DFT results

antifluorite Li2S [No. 225], neutral lithium monovacancy (VLi), supercell size: 48 atoms / r2SCAN / mean outward relaxation of the nearest neighbours around the defect: 0.122 Å / displacement d_max of the most displaced host atom: 0.177 Å
Sc-Rh-Zn-Ga compound Sc2Rh4ZnGa [No. 123], neutral zinc-on-rhodium antisite defect (ZnRh), supercell size: 32 atoms / r2SCAN / mean outward relaxation of the nearest neighbours around the defect: 0.049 Å / displacement d_max of the most displaced host atom: 0.073 Å
calcium platinum germanide Ca2Pt2Ge [No. 43], neutral germanium-on-platinum antisite defect (GePt), supercell size: 30 atoms / r2SCAN / mean outward relaxation of the nearest neighbours around the defect: 0.018 Å / displacement d_max of the most displaced host atom: 0.154 Å
Pt-Ni-Sn compound Pt2Ni3Sn4 [No. 156], neutral tin-on-platinum antisite defect (SnPt) (8-fold site), supercell size: 36 atoms / r2SCAN / mean outward relaxation of the nearest neighbours around the defect: 0.131 Å / displacement d_max of the most displaced host atom: 0.213 Å